First-principles data

CoCrFeO4 in Imma, neutral Co-on-Cr antisite, 28-atom cell by r²SCAN (remark: not the ground state) -> mean outward shift of the defect site's first shell of neighbours 0.065 Å, largest shift of a host atom 0.076 Å
Ca2Cu3NiAs4 in P-4m2, neutral As vacancy (site 3 of 3), 30-atom cell by r²SCAN -> mean outward shift of the defect site's first shell of neighbours -0.304 Å, largest shift of a host atom 0.828 Å
tetragonal RhFeSrAs2 in I-4m2, #119, neutral Rh-on-Fe antisite defect (Rh_Fe), 25-atom cell by r²SCAN -> mean outward shift of the defect site's first shell of neighbours 0.118 Å, largest shift of a host atom 0.129 Å
rhombohedral ZrHfCS in R3m, #160, neutral vacancy on the S sublattice (V_S), 28-atom cell by r²SCAN -> mean outward shift of the defect site's first shell of neighbours -0.002 Å, largest shift of a host atom 0.044 Å
VHf4TaC6 in P1, neutral Hf vacancy (site 4 of 4), 36-atom cell by r²SCAN -> mean outward shift of the defect site's first shell of neighbours 0.055 Å, largest shift of a host atom 0.172 Å
YPt3Ga4 in P4/mmm, neutral Y-on-Ga antisite, 32-atom cell by r²SCAN -> mean outward shift of the defect site's first shell of neighbours 0.171 Å, largest shift of a host atom 0.233 Å
rhombohedral CuCo3Mg2O8 in R3m, #160, neutral Cu-on-Mg antisite defect (Cu_Mg) (4-fold site), 28-atom cell by r²SCAN -> mean outward shift of the defect site's first shell of neighbours 0.000 Å, largest shift of a host atom 0.025 Å
monoclinic ordered HfSe1.4Te0.6 in Cm, #8, neutral vacancy on the Te sublattice (V_Te) (site 1 of 3), 30-atom cell by r2SCAN+D3(BJ) -> mean outward shift of the defect site's first shell of neighbours 0.317 Å, largest shift of a host atom 0.340 Å
cubic NiLuLiGe in F-43m, #216, neutral vacancy on the Lu sublattice (V_Lu), 32-atom cell by r²SCAN -> mean outward shift of the defect site's first shell of neighbours -0.471 Å, largest shift of a host atom 0.989 Å
In2CrMnO6 in P1, neutral O vacancy (site 1 of 6), 30-atom cell by HSE06 -> mean outward shift of the defect site's first shell of neighbours -0.005 Å, largest shift of a host atom 0.299 Å
monoclinic TiScSr2O6 in C2/m, #12, neutral vacancy on the O sublattice (V_O) (4-fold site), 30-atom cell by r²SCAN -> mean outward shift of the defect site's first shell of neighbours 0.156 Å, largest shift of a host atom 0.519 Å
monoclinic Sn3Si3CGe5 in Cm, #8, neutral Sn-on-Si antisite defect (Sn_Si) (site 1 of 3), 36-atom cell by r²SCAN (remark: doubtful: the result may have an error that comes from the set-up or the analysis) -> mean outward shift of the defect site's first shell of neighbours 0.214 Å
orthorhombic In3Au3Sr in Pmmn, #59, neutral vacancy on the Au sublattice (V_Au) (7-fold site), 28-atom cell by r²SCAN -> mean outward shift of the defect site's first shell of neighbours -0.103 Å, largest shift of a host atom 0.136 Å
Ta4WMo5 in P4/mmm, neutral Ta vacancy (site 2 of 2), 40-atom cell by r²SCAN -> mean outward shift of the defect site's first shell of neighbours -0.036 Å, largest shift of a host atom 0.040 Å
tetragonal Pd3Sc2Mg in P4/mmm, #123, neutral vacancy on the Pd sublattice (V_Pd) (next to 6 Pd and 8 Sc), 24-atom cell by r²SCAN -> mean outward shift of the defect site's first shell of neighbours -0.019 Å, largest shift of a host atom 0.113 Å
monoclinic GaIn3Sc2N6 in C2/m, #12, neutral vacancy on the N sublattice (V_N) (next to 1 Ga, 4 In and 1 Sc), 36-atom cell by r²SCAN -> mean outward shift of the defect site's first shell of neighbours 0.010 Å, largest shift of a host atom 0.285 Å